compound, symmetry, functional, result
Rb2Tl2Te3, C2/m, r²SCAN+rVV10, NN Tl–Te separation 2.93 Å; NN Rb–Te separation 3.62 Å
SrBi2O4 (100) [C2/m] covered by BN (110) [F-43m], -, r²SCAN+rVV10 with HSE06 band edges, VBO (film relative to the substrate) -0.20 eV; CBO (film relative to the substrate) 2.06 eV
CaZn9In2, R-3m, r2SCAN, unscreened Drude ħω_p 5.99 eV; minimum unscreened plasma energy over polarizations 5.46 eV; lowest plasmon frequency 11.68 eV; quasi-static Q_LSPR (−ε1/ε2) at 633 nm 0.71; total solar absorptance of an opaque surface 21 %; visible light transmission (VLT) through a 10 nm film 10 %
AlTi7N8, Fm-3m, r2SCAN, K0 293 GPa